Simulation summary

Task: estimate the r2SCAN meta-GGA result for BaGd2PtO5 (P4/mbm).
Answer: phonon entropy Sph(50 K) 23.4 J/(mol K), phonon entropy Sph(100 K) 77.4 J/(mol K), phonon entropy Sph(200 K) 171.0 J/(mol K), phonon entropy Sph(298 K) 242.1 J/(mol K), phonon entropy Sph(600 K) 384.3 J/(mol K) and phonon entropy Sph(1000 K) 495.0 J/(mol K)

Task: estimate the r2SCAN meta-GGA result for TiSnO4 (Cm).
Answer: phonon entropy Sph(50 K) 4.2 J/(mol K), phonon entropy Sph(100 K) 20.4 J/(mol K), phonon entropy Sph(200 K) 62.4 J/(mol K), phonon entropy Sph(298 K) 101.4 J/(mol K), phonon entropy Sph(600 K) 189.6 J/(mol K) and phonon entropy Sph(1000 K) 262.2 J/(mol K)

Q: What does r2SCAN meta-GGA give for Ag2CdSiSe2S2 (C2)?
A: The phonon entropy Sph(50 K) is 64.8 J/(mol K), the phonon entropy Sph(100 K) is 135.2 J/(mol K), the phonon entropy Sph(200 K) is 238.4 J/(mol K), the phonon entropy Sph(298 K) is 308.8 J/(mol K), the phonon entropy Sph(600 K) is 441.6 J/(mol K) and the phonon entropy Sph(1000 K) is 542.4 J/(mol K).

Q: What does r2SCAN meta-GGA give for MgSnN2 (I-42d)?
A: The phonon entropy Sph(50 K) is 4.0 J/(mol K), the phonon entropy Sph(100 K) is 15.6 J/(mol K), the phonon entropy Sph(200 K) is 43.2 J/(mol K), the phonon entropy Sph(298 K) is 68.8 J/(mol K), the phonon entropy Sph(600 K) is 127.2 J/(mol K) and the phonon entropy Sph(1000 K) is 175.2 J/(mol K).

Task: estimate the r2SCAN+rVV10 result for Ca2AuBi (Fm-3m).
Answer: phonon entropy Sph(50 K) 48.4 J/(mol K), phonon entropy Sph(100 K) 96.0 J/(mol K), phonon entropy Sph(200 K) 157.6 J/(mol K), phonon entropy Sph(298 K) 196.0 J/(mol K), phonon entropy Sph(600 K) 264.8 J/(mol K) and phonon entropy Sph(1000 K) 315.6 J/(mol K)

Q: What does r2SCAN+U give for SrMnO4 (P2_1/c)?
A: The phonon entropy Sph(50 K) is 13.8 J/(mol K), the phonon entropy Sph(100 K) is 45.0 J/(mol K), the phonon entropy Sph(200 K) is 100.2 J/(mol K), the phonon entropy Sph(298 K) is 142.2 J/(mol K), the phonon entropy Sph(600 K) is 230.4 J/(mol K) and the phonon entropy Sph(1000 K) is 302.4 J/(mol K).

Task: estimate the r2SCAN+U result for Cd2Mn3O8 (C2/m).
Answer: phonon entropy Sph(50 K) 13 J/(mol K), phonon entropy Sph(100 K) 51 J/(mol K), phonon entropy Sph(200 K) 139 J/(mol K), phonon entropy Sph(298 K) 224 J/(mol K), phonon entropy Sph(600 K) 415 J/(mol K) and phonon entropy Sph(1000 K) 571 J/(mol K)

Task: estimate the r2SCAN+rVV10 result for AgAlGeSe4 (I-4).
Answer: phonon entropy Sph(50 K) 41.3 J/(mol K), phonon entropy Sph(100 K) 101.5 J/(mol K), phonon entropy Sph(200 K) 193.9 J/(mol K), phonon entropy Sph(298 K) 256.2 J/(mol K), phonon entropy Sph(600 K) 373.8 J/(mol K) and phonon entropy Sph(1000 K) 462.0 J/(mol K)